Simulation summary

ZrVSn [P4/nmm] by PET-MAD-S 1.6 (machine-learned potential) -> volume of the conventional unit cell (6 atoms) 118.6 Å³, volume per atom 19.76 Å³
WTiO4 [Cmmm] by GGA-PBEsol -> volume of the conventional unit cell (Z = 2) 129.2 Å³, volume per atom 10.77 Å³